Simulation summary

Calculations on Ba2MnTeO6 [Fm-3m] with DFT-PBEsol (remark: not the ground state) yield a cell volume V (Z = 4) of 544.7 Å³ and a volume per atom of 13.62 Å³.

Calculations on Ba2SrTc2N6 [C2/m] with DFT (r2SCAN) yield a unit cell volume (22 atoms) of 421.3 Å³ and a volume per atom of 19.15 Å³.

Calculations on Cs4BiAsO5 [Cm, No. 8] with DFT-PBEsol yield a unit-cell volume (22 atoms) of 572.2 Å³.

Calculations on La2BiTe [Pmmn, No. 59] with DFT-PBEsol yield a cell volume (8 atoms) of 271.8 Å³.

With r2SCAN+rVV10, we obtain for Cs2CN2 [Immm, No. 71] a cell volume (10 atoms) of 273.8 Å³.

Calculations on Ca4Bi3SbO14 [C2/m, No. 12] with DFT-PBEsol yield a volume of the unit cell (44 atoms) of 607.6 Å³.

With DFT-PBEsol, we obtain for Ag2InSbSe4 [Cmme, No. 67] a cell volume V of 712.5 Å³ and a number of atoms in the cell of 32.

Calculations on wurtzite InSb [P63mc, No. 186] with DFT-PBEsol yield a volume of the unit cell (Z = 2) of 138.6 Å³ and a volume per atom of 34.65 Å³.

Calculations on Ir2Co5 [R-3m, No. 166] with DFT-PBEsol yield a unit cell volume (hexagonal axes) of 247.3 Å³ and a number of atoms in the cell of 21.

Calculations on KZr3O2N2 [P-3m1, No. 164] with DFT (r2SCAN) yield a cell volume (Z = 1) of 104.6 Å³.

With r2SCAN+rVV10, we obtain for BiTeCl [P63mc, No. 186] a unit-cell volume (Z = 2) of 198.2 Å³.

With DFT-PBEsol, we obtain for Ni2Cu7Sn3 [Imm2] a cell volume of 322.1 Å³ and a number of formula units Z of 2.

With AM05, we obtain for MgHg4SeTe4 [Imm2, No. 44] a unit cell volume (20 atoms) of 684.7 Å³.

Calculations on PdAuAl4 [R-3m, No. 166] with MACE-MPA-0 (machine-learned potential) yield a volume of the conventional unit cell (hexagonal axes, 18 atoms) of 323.2 Å³ and a volume per atom of 17.95 Å³.

With DFT (r2SCAN), we obtain for Co2TeSe3 [P21, No. 4] a unit cell volume of 218.5 Å³, a number of atoms in the cell of 12 and a volume per atom of 18.21 Å³.

Calculations on BeCd2Te3 [Cmc21] with DFT-PBEsol yield a unit cell volume (24 atoms) of 707.8 Å³.

Calculations on Nb3Ti2Mo2 [R-3m, No. 166] with PET-OMat-S (machine-learned potential) yield a cell volume V (hexagonal axes, Z = 3) of 358.8 Å³ and a volume per atom of 17.08 Å³.

Calculations on SrFeN2 [P-1] with DFT (r2SCAN) yield a unit cell volume of 229.8 Å³ and a number of atoms in the cell of 16.

With DFT (LDA), we obtain for diamond-cubic Ge [Fd-3m] a unit cell volume of 174.9 Å³ and a number of atoms in the cell of 8.

Calculations on Co4CuAg3 [P-6m2, No. 187] with PET-OMat-S (machine-learned potential) yield a unit cell volume (8 atoms) of 110.1 Å³ and a volume per atom of 13.77 Å³.

Calculations on La8P3NS3 [R-3m] with PET-OMat-S (machine-learned potential) yield a cell volume (hexagonal axes, 45 atoms) of 1226 Å³.

Calculations on TiPtCu [P4/nmm, No. 129] with HSE12s yield a cell volume of 87.56 Å³ and a number of formula units Z of 2.

With PBE0, we obtain for Nb2SnC MAX phase [P63/mmc, No. 194] a volume of the conventional unit cell (8 atoms) of 125.0 Å³.

Calculations on CuCd2InSe4 [Cm, No. 8] with DFT (r2SCAN) yield a cell volume of 426.7 Å³ and a number of formula units Z of 2.

Calculations on In5As3S2O [Pmm2, No. 25] with SOGGA yield a cell volume (11 atoms) of 301.0 Å³.

With GFN1-xTB (tight binding), we obtain for WMoS4 [P-6m2, No. 187] (remark: doubtful: it relaxed to a cell whose proportions differ from the given one's by over 8%) a conventional cell volume of 103.8 Å³ and a number of formula units Z of 1.

Calculations on Ca2HfTiO6 [I4/m, No. 87] with optB88-vdW yield a unit cell volume of 243.9 Å³ and a number of formula units Z of 2.

With DFT (LDA), we obtain for Rb2AgRhH6 [P-3m1, No. 164] a volume of the conventional unit cell (Z = 1) of 150.6 Å³.

With r2SCAN+D3(BJ), we obtain for GaBP2 [P-4m2, No. 115] a unit-cell volume (4 atoms) of 62.60 Å³.

Calculations on Sc3InGa2N6 [Cm] with DFT-PBEsol yield a unit cell volume of 259.8 Å³ and a number of atoms in the cell of 24.

Calculations on Ta2PdS6 [C2/m, No. 12] with PBE+D3(BJ) yield a cell volume (18 atoms) of 336.0 Å³.

With DFT (r2SCAN), we obtain for Ni2RhAl5 [Imm2, No. 44] a unit cell volume of 209.9 Å³ and a number of formula units Z of 2.